DFT results

formula & symmetry & theory & result \\
\hline
Rb2Ge2O3 & R-3m & r2SCAN+rVV10 & unit-cell volume (hexagonal axes) 420.6 Å³; number of atoms in the cell 21; volume per atom 20.03 Å³ \\
TiPdSi2 & Pmc21 & PET-OMat-S (machine-learned potential) & unit-cell volume (8 atoms) 119.6 Å³ \\
TaNb$_{2}$P$_{3}$ & Amm2, no. 38 & PET-OMat-S (machine-learned potential) & unit-cell volume 193.4 Å³; number of formula units Z 2 \\
SrNiSi & P2$_{1}$/c, no. 14 & r2SCAN meta-GGA & unit-cell volume (Z = 4) 256.2 Å³; volume per atom 21.35 Å³ \\
Ag$_{2}$CuPO$_{4}$ & P2$_{1}$/c, no. 14 & r2SCAN+rVV10 & unit-cell volume 408.0 Å³; number of formula units Z 4; volume per atom 12.75 Å³ \\
BaLaZn$_{3}$In & P3m1, no. 156 & WC & unit-cell volume (Z = 1) 155.2 Å³; volume per atom 25.87 Å³ \\
Ta$_{4}$VMo$_{3}$ & Pmmm, no. 47 & r2SCAN meta-GGA & unit-cell volume 132.5 Å³; number of formula units Z 1 \\
Pb$_{2}$SSe & Amm2, no. 38 & DFT-LDA & unit-cell volume (8 atoms) 202.9 Å³; volume per atom 25.37 Å³ \\
BiMn$_{2}$I$_{8}$ & C2/m, no. 12 & r2SCAN+U+rVV10 & unit-cell volume 963.6 Å³; number of atoms in the cell 22; volume per atom 43.80 Å³ \\
La$_{2}$Pt$_{3}$Si & Pmm2, no. 25 & DFT (PBEsol) & unit-cell volume (Z = 1) 129.8 Å³ \\
Li$_{4}$AgF$_{5}$ & R$\bar{3}$m, no. 166 & r2SCAN meta-GGA & unit-cell volume (hexagonal axes) 273.6 Å³; number of formula units Z 3 \\
CsLiSe & P$\bar{6}$m2, no. 187 & DFT (PBEsol) & unit-cell volume (3 atoms) 89.12 Å³; volume per atom 29.71 Å³ \\
CuAl & Pmmn, no. 59 & r2SCAN meta-GGA & unit-cell volume 52.81 Å³; number of formula units Z 2; volume per atom 13.20 Å³ \\
SrZnSb & C2/m, no. 12 & r2SCAN+rVV10 & unit-cell volume (12 atoms) 349.3 Å³ \\
AlInGaAs$_{3}$ & Cc, no. 9 & DFT (PBE) & unit-cell volume 616.1 Å³; number of formula units Z 4 \\
Rb$_{3}$CuO$_{2}$ & P4$_{1}$2$_{1}$2, no. 92 & r2SCAN+U & unit-cell volume 560.2 Å³; number of formula units Z 4 \\
Ti$_{3}$VC$_{2}$Si$_{2}$ & Pm, no. 6 & HSEsol+SOC & unit-cell volume (8 atoms) 97.14 Å³; volume per atom 12.14 Å³ \\
HgBe$_{4}$S$_{5}$ & I$\bar{4}$, no. 82 & SevenNet-0 (machine-learned potential) & unit-cell volume (20 atoms) 327.3 Å³; volume per atom 16.36 Å³ \\
Al$_{3}$Nb$_{3}$N$_{8}$ & P$\bar{6}$, no. 174 & SevenNet-l3i5 (machine-learned potential) & unit-cell volume 201.1 Å³; number of atoms in the cell 14; volume per atom 14.37 Å³ \\
Ru$_{2}$TiSi & Fm$\bar{3}$m, no. 225 & r2SCAN meta-GGA & unit-cell volume (Z = 4) 211.7 Å³; volume per atom 13.23 Å³ \\
Hf$_{2}$MoSi$_{2}$ & P4/mbm, no. 127 & HISS & unit-cell volume (Z = 2) 164.3 Å³ \\
CsSc$_{3}$Au$_{2}$Te$_{6}$ & C2/m, no. 12 & DFT-LDA & unit-cell volume (24 atoms) 691.5 Å³ \\
Ir2Bi5O12 & C2/m & SevenNet-0 (machine-learned potential) & unit-cell volume 565.2 Å³; number of formula units Z 2 \\
Ni$_{2}$InSn & P6$_{3}$/mmc, no. 194 & DFT-LDA & unit-cell volume (8 atoms) 122.2 Å³ \\